First-principles data

Calculations on NiTcF6 (Pn-3) (element: Tc) with r²SCAN+U yield a V_zz(Tc) of -0.16 10²¹ V/m², a field-gradient asymmetry (V_xx − V_yy)/V_zz at the Tc nucleus of 0.00, a quadrupole coupling of ⁹⁹Tc of 0.51 MHz and a frequency of ⁹⁹Tc's highest NQR line of 0.08 MHz.